Calculated properties

formula  symmetry  theory  result
In2Ga2Se3Te  Cm  LDA  volume of the conventional unit cell 431.7 Å³; number of formula units Z 2
GdZnSn  P63/mmc  r²SCAN  volume of the conventional unit cell 283.8 Å³; number of formula units Z 4
Ag3Cu3Sn2  Pm  GGA-PBE  volume of the conventional unit cell (8 atoms) 136.7 Å³
Pu2Ir  P-62m  GGA-PBEsol  volume of the conventional unit cell 199.5 Å³; number of formula units Z 3
CuNi2IrO6  R3  r2SCAN+U  volume of the conventional unit cell (hexagonal axes, Z = 3) 300.6 Å³; volume per atom 10.02 Å³
Ga3InS6  R3  WC  volume of the conventional unit cell (hexagonal axes, 30 atoms) 571.7 Å³; volume per atom 19.06 Å³
GeNb2O7  C2/c  r2SCAN+rVV10  volume of the conventional unit cell 437.6 Å³; number of formula units Z 4
V3Ta2TiC6  P4mm  HSE12  volume of the conventional unit cell 117.2 Å³; number of formula units Z 1
CoPd3GeSi3  Pm  PET-MAD-S 1.6 (machine-learned potential)  volume of the conventional unit cell (8 atoms) 113.8 Å³
InN  P-6m2  GGA-PBE  volume of the conventional unit cell (Z = 1) 26.94 Å³; volume per atom 13.47 Å³
K2CuIrH6  P-3m1  TPSS  volume of the conventional unit cell (10 atoms) 141.9 Å³
Mg4In2AsPN8  Pm  PET-OMat-S (machine-learned potential)  volume of the conventional unit cell (16 atoms) 203.2 Å³